First-principles data

Within r2SCAN, monoclinic Ba4SiGeS4Se4 (space group Pm) (-0.75% uniaxial strain parallel to [010]) is found to have a longest Ba bond length in the first coordination shell of 4.110 Å and a mean transverse strain ε_trans of 0.186 %.